DFT results

r²SCAN run on Mg2ZrZn in Pmma finished: quadrupole coupling size (Zn) = 10.5 MHz, highest NQR line (Zn) = 2.92 MHz
r²SCAN+rVV10 shifted to the HSE06 gap run on RbAl(NH2)4 in P4/n, #85 finished: refractive index at long wavelengths = 1.63, electronic permittivity = 2.66, refractive index at 589 nm = 1.65, birefringence at long wavelengths = 0.020, birefringence at 589 nm = 0.024, Abbe number = 46
r²SCAN run on La2Pd4SnSb3 in P-4m2, #115 finished: field gradient Vzz (La) = 2.88 ×10²¹ V/m², field gradient's asymmetry (La) = 0.81, quadrupole coupling size (La) = 14.3 MHz, highest NQR line (La) = 2.86 MHz, field gradient Vzz (Sn) = -17.7 ×10²¹ V/m², field gradient's asymmetry (Sn) = 0.00
SCAN+rVV10 run on FePt6Ni in P4/mmm, #123, biaxially strained by -1% in the (001) plane (remark: doubtful) finished: spin polarisation near the Fermi level = -18.68 %
HSE06 + SOC run on Sr6BiAl(BO3)6 in R-3, holes finished: Seebeck coefficient at 600 K (doping 1e+18 per cm³) = 729 μV/K, Seebeck coefficient at 600 K (doping 1e+19 per cm³) = 530 μV/K, Seebeck coefficient at 600 K (doping 1e+20 per cm³) = 331 μV/K, Seebeck coefficient at 600 K (doping 1e+21 per cm³) = 120 μV/K
HSE run on vacancy-ordered double perovskite Cs2PtCl6, (331) surface plane, terminated by 2 Cl over CsCl, from the bulk band edges finished: surface electron affinity = 4.64 eV
r²SCAN run on Hf2ZrN4 in Cmcm finished: vibrational free energy (50 K) = 67 meV/atom, vibrational free energy (100 K) = 65 meV/atom, vibrational free energy (200 K) = 56 meV/atom, vibrational free energy (298 K) = 39 meV/atom, vibrational free energy (600 K) = -48 meV/atom, vibrational free energy (1000 K) = -219 meV/atom
GGA-PBEsol run on Hf4FeZn3 in P4/mmm, spins alternating (100) planes finished: density of states within about 0.4 eV of the Fermi level = 0.583 states/eV per atom, largest spin moment on one atom = 0.506 μB, energy relative to the ferromagnetic start = 38.20 meV per Fe atom
r²SCAN run on BaMgAu2Sn in I-4m2, #119 finished: quadrupole coupling size (Mg) = 4.80 MHz, highest NQR line (Mg) = 1.44 MHz, field gradient Vzz (Sn) = -1.92 ×10²¹ V/m², field gradient's asymmetry (Sn) = 0.00
r²SCAN+rVV10 run on LaC2 in Immm, #71, (110) surface plane finished: work function = 2.70 eV
r²SCAN run on scheelite-type BaMoO4 in I4_1/a, #88, (110) surface plane, terminated by O over O finished: outer atoms move out from slab middle (O) = -0.13 Å
DD-RSH-CAM run on B-Ta2O5 in C2/c, S on O's site, site 8f at 0.11 0.45 0.97 (remark: further charges may be stable) finished: transition level above valence band (+4/0) = 3.37 eV, transition level below conduction band (+4/0) = 2.33 eV, transition level above valence band (0/-1) = 5.03 eV, transition level below conduction band (0/-1) = 0.68 eV
r²SCAN run on K2Zn3O4 in C2/c, #15 finished: volume = 14.5 Å³ per atom
HSE run on Cd3Hg2Se5 in I-4m2, +2% uniaxial strain along [100] finished: calculated band gap = 0.68 eV
HSE06 + SOC run on Zn2GeTe4 in I-42m, #121 finished: undoped Seebeck coefficient (a, 600 K) = -29 μV/K, undoped Seebeck coefficient (a, 900 K) = -18 μV/K, undoped Seebeck coefficient (c, 600 K) = 80 μV/K, undoped Seebeck coefficient (c, 900 K) = 103 μV/K
DD-PBE0 run on Rb2ThCl2I4 in C2/m finished: calculated widest gap near the Fermi level = 5.414 eV, calculated gap between filled and empty levels = 5.414 eV
r²SCAN + SOC run on Tl2Te3 in C2/c (remark: The undoped crystal's own electrons and holes change the coefficient by 10 μV/K or more up to 10¹⁸ per cm³ at 600 K and up to 10¹⁹ at 900 K, and the second set's often at heavier doping and lower temperature too. Those values, of which some even have their sign reversed, hang on the gap, and on giving electrons and holes the same relaxation time. r2SCAN usually makes a gap too narrow. HSE06 gives these bands a gap of 0.68 eV) finished: undoped conductivity over relaxation time (best conducting, 300 K) = 0.00016 ×10¹⁸ per Ω m s, undoped conductivity over relaxation time (best conducting, 600 K) = 0.080 ×10¹⁸ per Ω m s, undoped conductivity over relaxation time (best conducting, 900 K) = 0.85 ×10¹⁸ per Ω m s, undoped conductivity over relaxation time (second, 300 K) = 8.6e-05 ×10¹⁸ per Ω m s, undoped conductivity over relaxation time (second, 600 K) = 0.041 ×10¹⁸ per Ω m s, undoped conductivity over relaxation time (second, 900 K) = 0.46 ×10¹⁸ per Ω m s
r²SCAN+U run on Li4NiPdO6 in C2, #5 finished: energy above hull = 4 meV/atom, density = 4.74 g/cm³
r²SCAN run on SrNiPt2Ga4 in R-3m, #166 finished: electrons per atom (filled shells, Ga 4p) = 2.3, band centre from the Fermi level (filled shells, Ga 4p) = -3.83 eV
r²SCAN+rVV10 shifted to the HSE06 gap run on Si2C2H3Cl5 in P-1, #2 finished: onset of direct absorption at 1 per μm = 6.67 eV, calculated onset above band gap = 0.22 eV, onset of direct absorption at 10 per μm = 7.64 eV, direct absorption at 589 nm = 0.00 per μm, efficiency of an ideal solar cell 0.5 μm thick by direct absorption = 0.0 %
r²SCAN run on Cu3TaTeSe3 in R3m, #160 finished: gap slope with pressure = -26.4 meV/GPa, calculated gap slope with log volume = 0.98 eV, calculated least direct gap slope with log volume = 1.08 eV, hydrostatic bulk modulus = 37.2 GPa
PET-OMat-S (machine-learned potential) run on MgGeSb2 in I-42d finished: formation energy = -0.05 eV per atom
GGA-PBEsol run on TiPtSi in F-43m, #216, biaxially strained by +2% in the (110) plane finished: energy relative to the unstrained cell = 11.75 meV/atom, mean in-plane stress, positive in tension = 5.708 GPa
the relaxation of a second structure type (r²SCAN) run on ZrNF in F-43m, #216 finished: calculated change of the functional's gap to the ZrBeSi-type form = -2.67 eV, change of volume to the ZrBeSi-type form = -11.6 %
r²SCAN run on Zn2TeF8 in C2/m, #12 finished: electrons per atom (filled shells, F 2p) = 5.7, band centre from the valence band top (filled shells, F 2p) = -3.98 eV
r²SCAN+U run on rutile NiF2 in P42/mnm (remark: without LO-TO splitting) finished: highest zone-center phonon frequency = 537 cm⁻¹
r²SCAN+rVV10 run on La2InTe in Pmmm, #47 finished: states at Fermi level with spin-orbit coupling = 0.69 per eV per atom
r²SCAN run on K3Na2TlF6 in C2/m, #12 finished: formation energy = -2.70 eV per atom
AM05 run on Ta4MoPd in P4/mmm, #123 finished: density of states within about 0.2 eV of the Fermi level = 0.892 states/eV per atom
r²SCAN+rVV10 with HSE06 band edges run on orthorhombic BaCeO3(001)/cubic AlSb(110) stack finished: valence offset (film less substrate) = -2.84 eV, conduction offset (film less substrate) = -0.491 eV
QSGW run on marcasite-type RuAs2 in Pnnm, #58, with r2SCAN cell and atomic positions finished: calculated band gap = 0.90 eV [measured: band gap = 0.8 eV]
HSE run on UGeTe4 in Cmc2_1, #36 finished: calculated least direct gap = 1.28 eV